At the DFT-PBEsol level, rhombohedral Hf<sub>2</sub>Ta<sub>3</sub>Pt in R-3m, #166 shows a formation energy from the elements of -0.35 eV atom⁻¹. According to r2SCAN+rVV10, monoclinic In(NH<sub>3</sub>)<sub>2</sub>F<sub>3</sub> in C2/m, #12 has an In 5s orbital occupancy per atom of 0.5, a mean energy of the filled indium 5s states measured from the valence band edge of -4.57 eV, an In 5p orbital occupancy per atom of 0.6, a mean energy of the filled indium 5p states measured from the valence band edge of -2.70 eV, a N 2p orbital occupancy per atom of 4.3 and a mean energy of the filled nitrogen 2p states measured from the valence band edge of -4.09 eV. At the DFT-PBEsol level, hexagonal NbSiC<sub>2</sub> in P6<sub>3</sub>mc, #186 shows a frequency of the lowest Γ-point optical mode (negative values denote imaginary frequencies) of 67.42 cm-1, a phonon-limited basal-plane resistivity at 300 K of 51.51 μΩ-cm, a c-axis electron-phonon resistivity at 300 K of 31.81 μΩ-cm, an electron-phonon coupling strength λ of 0.728 and a mean free path of electrons at 300 K of 3.218 nm. At the HSE06+BSE level, trigonal SiP<sub>2</sub>O<sub>6</sub>F<sub>2</sub> in P-3, #147 (-0.75% equibiaxial strain in (0001)) shows a lowest direct exciton binding energy of 1.402 eV and a refractive index at 589 nm including excitonic effects of 1.606. At the DFT (r2SCAN) level, orthorhombic Sr<sub>2</sub>PtAgSn<sub>2</sub> in Pmc2<sub>1</sub>, #26 shows an imaginary part of the interband dielectric function at 3 eV of 9.4 and an imaginary part of the interband dielectric function at 5 eV of 5.1. At the DFT (r2SCAN) level, orthorhombic IrCu<sub>4</sub>Zn<sub>3</sub> in Immm, #71 shows an unscreened Drude plasma energy of 5.73 eV, a smallest eigenvalue of the unscreened plasma frequency tensor of 5.24 eV, an energy of the lowest plasmon mode of 14.39 eV, a plasmonic figure of merit −ε′/ε″ at 633 nm of 0.41, a solar absorptance of an opaque sample of 33 % and a visible light transmittance of a 10 nm film of 26 %. According to DFT (r2SCAN), rhombohedral ordered Hf<sub>1.5</sub>Zr<sub>0.5</sub>C in R-3m, #166 has an atomic volume of 16.6 A^3/atom. At the DFT (LDA) level, trigonal Zn<sub>2</sub>ZrN<sub>2</sub> in P-3m1, #164 shows an atomic volume of 11.9 A^3/atom. According to hybrid DFT (HSE06), cubic Y<sub>3</sub>UBi<sub>4</sub> in Pm-3m, #221 has a computed energy gap of 0.00 eV. According to r2SCAN+rVV10, RbLa2CuS4 in Cmcm has an energy above the convex hull of 0.0 meV atom⁻¹, a cohesive energy per atom of 5.17 eV atom⁻¹ and a D<sub>calc</sub> of 4.42 g cm⁻³. At the DFT (r2SCAN) level, Hf2GaC in R3m shows an optical dielectric constant (real part, 633 nm) of 0.37 and an Im(ε) at 633 nm of 16. At the DFT (r2SCAN) level, rhombohedral Rb<sub>2</sub>Mg<sub>3</sub>ScF<sub>12</sub> in R-3m, #166 shows a Rb 4p orbital occupancy per atom of 6.0, a Rb 4p-band center vs. E<sub>F</sub> (occupied states) of -7.25 eV, a Sc 3d orbital occupancy per atom of 1.0, a Sc 3d-band center vs. E<sub>F</sub> (occupied states) of -2.13 eV, a F 2p orbital occupancy per atom of 5.7 and a F 2p-band center vs. E<sub>F</sub> (occupied states) of -1.34 eV. According to DFT (r2SCAN), monoclinic Zr<sub>3</sub>Co<sub>4</sub>As<sub>4</sub> in Pm, #6 has a ρλ along the worst axis of 244 ×10⁻¹⁶ Ω m². At the DFT (r2SCAN) level, monoclinic Sr<sub>3</sub>Pd<sub>2</sub>Sn<sub>4</sub> in C2/m, #12 shows a mean Bader effective charge Q<sub>B</sub> of Sr of 1.36 e, a mean Bader effective charge Q<sub>B</sub> of Pd of -1.01 e and a mean Bader effective charge Q<sub>B</sub> of Sn of -0.51 e. According to r2SCAN+rVV10, a-Si<sub>0.7</sub>Al<sub>0.3</sub>O<sub>1.023</sub>N<sub>0.551</sub> (remark: a learned potential made the glass) has an average Born dynamical charge of aluminum of 2.77 e, an average Born dynamical charge of nitrogen of -2.16 e, an average Born dynamical charge of oxygen of -1.83 e and an average Born dynamical charge of silicon of 3.20 e. At the hybrid DFT (HSE06) level, CdSnGe2Cl8 in P-1 shows a computed smallest valence-to-conduction band separation at the same k-point of 3.59 eV, a computed band gap including spin-orbit coupling of 3.33 eV and a computed smallest same-k valence-to-conduction gap with SOC of 3.57 eV.